Lu3InC6N12 (space group R3) was studied in r2SCAN+SOC, where its unit cell volume (hexagonal axes, Z = 3) equals 983.6 Å³.
Ba4Mg(CN2)4F2 (space group P21/c) was studied in r²SCAN, where its unit cell volume (38 atoms) equals 572.7 Å³.